Simulation summary

a dielectric-dependent hybrid + SOC gives PbTiO3/LaAl0.5Sc0.5O3 on PbTiO3(001) (remark: this method failed a lab check: barrier for electrons) a conduction band offset (LaAl0.5Sc0.5O3 relative to PbTiO3) of 2.776 eV.